Q: What does r²SCAN give for Ta$_{6}$FeIn in No. 200?
A: The unit cell volume (Z = 1) is 140.6 Å³.

Task: estimate the PBE+D3(BJ) result for Bi$_{2}$SbSe$_{3}$ in No. 156.
Answer: volume of the unit cell (12 atoms) 339.8 Å³

Task: estimate the HSE result for ordered Sn$_{0.5}$Ge$_{2.5}$Pb in No. 160.
Answer: volume of the unit cell (hexagonal axes, 24 atoms) 704.2 Å³ and volume per atom 29.34 Å³

Q: What does r2SCAN+rVV10 give for PdIn$_{2}$SiSe$_{6}$ in No. 144?
A: The unit cell volume is 791.7 Å³ and the number of formula units Z is 3.

Q: What does PET-OMAD-S (machine-learned potential) give for TaVO$_{5}$ in No. 85?
A: The unit cell volume is 184.3 Å³ and the number of atoms in the cell is 14.

Task: estimate the r²SCAN result for KCuMnF$_{6}$ in No. 15.
Answer: volume of the conventional unit cell (36 atoms) 544.7 Å³ and volume per atom 15.13 Å³

Task: estimate the PET-MAD-S 1.6 (machine-learned potential) result for InCl in Fm-3m.
Answer: unit cell volume 258.2 Å³ and number of formula units Z 4

Q: What does GGA-PBEsol give for Ti4AuAsO2 in P-6m2?
A: The volume of the conventional unit cell (8 atoms) is 103.5 Å³.

Task: estimate the r2SCAN+rVV10 result for ZnInGaTe$_{4}$ in No. 82.
Answer: unit-cell volume (14 atoms) 447.7 Å³

Task: estimate the r²SCAN result for Pb$_{3}$SnS$_{4}$ in No. 12.
Answer: cell volume 418.3 Å³ and number of atoms in the cell 16

Task: estimate the r²SCAN result for Sc$_{2}$GeTe$_{4}$ in No. 12.
Answer: cell volume V (14 atoms) 419.2 Å³

Task: estimate the HSE result for MnSc$_{2}$S$_{2}$Se$_{2}$ in No. 1.
Answer: unit cell volume 194.7 Å³ and number of formula units Z 1

Q: What does r²SCAN give for SrPdN in No. 131?
A: The unit-cell volume is 112.3 Å³, the number of atoms in the cell is 6 and the volume per atom is 18.72 Å³.

Task: estimate the r²SCAN result for W7Ni6 in R-3m.
Answer: volume of the unit cell (hexagonal axes) 513.6 Å³ and number of formula units Z 3

Task: estimate the GGA-PBEsol result for Cs$_{3}$OsO$_{4}$ in No. 139.
Answer: volume of the unit cell (Z = 2) 358.0 Å³

Q: What does rev-vdW-DF2 give for 3R-tungsten disulfide in No. 160?
A: The cell volume (hexagonal axes) is 161.6 Å³, the number of atoms in the cell is 9 and the volume per atom is 17.96 Å³.